Ge1 O1 S4 V3 in P-1, No. 2
functional: r2SCAN+rVV10
net magnetic moment μ: 0.20 μB/atom

TaFeSn in F-43m
functional: r²SCAN
formation energy from the elements: 0.05 eV atom⁻¹

Hf6 Rh1 Ru5 in Immm, No. 71
functional: r²SCAN
atomic volume: 16.9 Å^3/atom

E-type gadolinium pyrosilicate in Pnma, No. 62
functional: r²SCAN
single-axis rms displacement u_rms (Gd, 298 K): 0.070 Å
single-axis rms displacement u_rms (Si, 298 K): 0.065 Å
single-axis rms displacement u_rms (O, 298 K): 0.087 Å

Br1 F2 I1 O2 Sn4 in Cmm2, No. 35
functional: PBEsol
average electron effective mass: 0.29 m0

In5GaS8 in I-4
functional: r²SCAN
formation energy from the elements: -0.65 eV atom⁻¹

ScFeCo2C in P4/mmm
functional: r²SCAN
g(E_F): 0.37 per eV per atom

Ce1 F8 Ni2 in C2/m, No. 12
functional: HSE06
computed bandgap energy: 2.02 eV

Cl1 Cs1 I2 Mn1 in P4/mmm, No. 123
functional: r2SCAN+U+rVV10
average electron effective mass: 0.30 m0

Cd5 Se4 Te4 Zn3 in R3m, No. 160
functional: MACE-MPA-0 (machine-learned potential)
lowest Γ-point phonon frequency excluding acoustic modes (imaginary reported as negative): 15.50 cm-1

La3 S6 Sb1 in Cmc2₁, No. 36
functional: HSE06
computed smallest direct gap: 2.13 eV
computed band gap with SOC: 1.96 eV
computed SOC-corrected minimum direct gap: 2.10 eV

orthorhombic MgGeN₂(010)/cubic AlAs(110) junction
functional: r2SCAN+rVV10
ideal work of separation: 1.46 J/m2
shortest interatomic distance across the interface: 1.83 Å
interface dipole barrier: -0.815 eV

hexagonal NiAs(10-10)/δ-Ni₂Si(001) junction
functional: r2SCAN+rVV10
ideal work of separation: 2.89 J/m2
shortest interatomic distance across the interface: 2.27 Å
Φ(NiAs) − Φ(Ni₂Si): 0.476 eV

Be3 K4 O5 in C2/c, No. 15
functional: r²SCAN
first moment of the normalized potassium partial phonon density of states: 137 cm-1
first moment of the normalized beryllium partial phonon density of states: 700 cm-1
first moment of the normalized oxygen partial phonon density of states: 407 cm-1

As2Te3O11 in P-1, (01-1) surface, ending in Te3O8 over 3 O
functional: r2SCAN+rVV10
E_cleav: 23.7 meV/Å²
direction-averaged surface stress (tensile positive): 0.1 N/m

Fe3 Os1 Ta4 in P4/mmm, No. 123
functional: AM05
remark: doubtful: it includes the strain energy of another functional's geometry
formation energy from the elements: -0.20 eV atom⁻¹

Cu2 Ge1 La6 Se14 Si1 in P3, No. 143
functional: vdW-DF3-opt1
average electron effective mass: 0.77 m0

Al1 Ba2 Mo1 O6 in C2/m, No. 12
functional: r2SCAN+U
T_N: 8.4 K
magnetic transition temperature from mean-field theory (MFT): 19 K
Curie–Weiss temperature: -15 K

Ga1 Ni2 S1 Se2 in Cc, No. 9, at T = 300 K
functional: r²SCAN
lattice thermal conductivity along the a axis: 5.2 W/(m K)
lattice contribution to the b-axis thermal conductivity: 4.5 W/(m K)
lattice thermal conductivity along the c axis: 5.4 W/(m K)

In2 Se1 Te3 Zn1 in P1, No. 1, V_In defect, 1a site at (0.48, 0.52, 1.0)
functional: r2SCAN+rVV10 with HSE06 band edges
zero-phonon line energy E_ZPL for capture of an electron by the defect with charge +1: 1.06 eV
Franck–Condon shift for electron capture at charge +1: 0.49 eV
PL band maximum ħω_max for radiative capture of a CBM electron in charge state +1: 0.56 eV
spectral width of the emission at T = 300 K (e⁻ capture, initial q = +1): 0.38 eV

Al1 Ca2 Si1 in Amm2, No. 38
functional: r²SCAN
11 component of the elastic stiffness tensor in Voigt notation: 117 GPa
12 component of the elastic stiffness tensor in Voigt notation: 21.6 GPa
13 component of the elastic stiffness tensor in Voigt notation: 24.3 GPa
22 component of the elastic stiffness tensor in Voigt notation: 81.5 GPa
23 component of the elastic stiffness tensor in Voigt notation: 23.1 GPa
33 component of the elastic stiffness tensor in Voigt notation: 90.3 GPa

NiCoRhO4 in P4122, at 300 K
functional: r2SCAN+U
phonon frequency at which cumulative κ_lat reaches 50% of the total: 68 cm-1
phonon frequency at which cumulative κ_lat reaches 90% of the total: 140 cm-1

Bi3 Pt4 Sn1 Sr2 in P-4m2, No. 115, 119Sn Mössbauer spectrum
functional: r2SCAN+rVV10
chemical isomer shift of tin relative to SnO₂ or CaSnO₃: 1.87 mm/s
Mössbauer quadrupole splitting of tin: 0.71 mm/s
tin electric field gradient (V_zz): -8.51 ×10²¹ V/m²
η_Q(Sn): 0.00

Mg1 Pt1 Sr1 Zn2 in Imm2, No. 44
functional: r²SCAN
strontium electric field gradient (V_zz): 5.32 ×10²¹ V/m²
η_Q(Sr): 0.30
Sr quadrupolar coupling constant C_Q (absolute value): 39.2 MHz
highest ν_NQR(Sr): 6.49 MHz
magnesium electric field gradient (V_zz): 0.93 ×10²¹ V/m²
η_Q(Mg): 0.95

KLiInF5 in C2/c
functional: r²SCAN
average electron effective mass: 0.70 m0

Cd3 Hg2 Se1 Te4 in R3m, No. 160, (10-10)-plane biaxial strain: -0.8%
functional: SevenNet-0 (machine-learned potential)
lowest Γ-point phonon frequency excluding acoustic modes (imaginary reported as negative): 15.76 cm-1

Ag1 Br5 Ca1 K2 in Cmc2₁, No. 36
functional: r2SCAN+rVV10
ω_max: 234 cm-1
highest Γ-point LO phonon wavenumber: 234 cm-1
arithmetic mean of the phonon frequencies: 101 cm-1
Debye temperature θ_D from the average phonon frequency: 193 K
largest gap in the vibrational density of states (VDOS): 7 cm-1
zero-point energy: 18.8 meV per atom

Co1 Ir1 V6 in Pm-3, No. 200
functional: r²SCAN
remark: metallic, and in good metals electrons carry most of the heat
electronic heat conductivity λ_e at 300 K by the Wiedemann–Franz–Lorenz law: 31 W/(m K)
B/G ratio: 1.90
longitudinal elastic wave velocity (v_l): 6.66 km/s
sound velocity v_T (shear mode): 3.70 km/s
average elastic wave velocity v_m: 4.13 km/s
Debye temp.: 523 K
κ_min: 1.4 W/(m K)

plutonium trifluoride (PuF₃) in P6₃/mmc, No. 194
functional: r²SCAN
remark: has imaginary modes
largest imaginary phonon frequency: -80 cm-1
ω_max: 478 cm-1

As2 K4 Zn1 in R-3m, No. 166, Li_Zn defect, under the most favorable growth conditions for the defect
functional: r2SCAN+rVV10 with HSE06 band edges
remark: further charges may be stable
E_form (E_F at midgap): 0.58 eV

Ba4 P2 Se1 in I4₁/amd, No. 141
functional: r2SCAN+rVV10
first-neighbor distance r(Ba–P): 3.09 Å
first-neighbor distance r(Ba–Se): 3.29 Å

F1 Na3 O4 Se1 in I4/mcm, No. 140
functional: SevenNet-0 (machine-learned potential)
elastic stiffness constant C44: 15.12 GPa
ν_VRH: 0.298
longitudinal sound velocity v_l (polycrystalline): 4.039 km/s
transverse sound velocity v_t of the polycrystalline aggregate: 2.166 km/s
Debye temperature derived from elastic moduli: 299.6 K